[r2SCAN+D3] Bi3K3O8 (space group P-3): cell volume (Z = 1) = 255.5 Å³, volume per atom = 18.25 Å³
[r2SCAN meta-GGA] Ti2Sb (space group I4/mmm): volume of the unit cell = 227.4 Å³, number of atoms in the cell = 12
[PET-OMat-S (machine-learned potential)] FeNi3V2 (space group P4/mmm): volume of the conventional unit cell (Z = 1) = 69.77 Å³, volume per atom = 11.63 Å³
[r2SCAN+D3] D022 Al3Ta (space group I4/mmm): volume of the conventional unit cell = 123.2 Å³, number of atoms in the cell = 8, volume per atom = 15.40 Å³
[PET-OMat-S (machine-learned potential)] Mg2Pt (space group P6222): unit cell volume = 344.8 Å³, number of formula units Z = 6, volume per atom = 19.16 Å³
[GFN1-xTB (tight binding)] B4NP2As (space group P3m1): unit-cell volume (Z = 1) = 86.64 Å³, volume per atom = 10.83 Å³
[rSCAN] InO3Sc (space group R3c): cell volume (hexagonal axes) = 367.3 Å³, number of formula units Z = 6
[r2SCAN+rVV10] rhombohedral Bi2Te3: volume of the unit cell (hexagonal axes, Z = 3) = 525.8 Å³